Calculated properties

With DFT-r2SCAN, we obtain for Ta2VFe2CoSb3 (space group No. 156) a cell volume V of 152.8 Å³ and a number of formula units Z of 1.
Calculations on Sc5PdGe4 (space group No. 123) with DFT-PBEsol yield a unit-cell volume (Z = 1) of 180.2 Å³.
Calculations on LiCuFeF4 (space group No. 91) with PBE+U yield a unit cell volume (28 atoms) of 370.4 Å³ and a volume per atom of 13.23 Å³.
Calculations on TaPd5Zn4 (space group P4/mmm) with DFT-r2SCAN yield a cell volume V of 143.5 Å³ and a number of atoms in the cell of 10.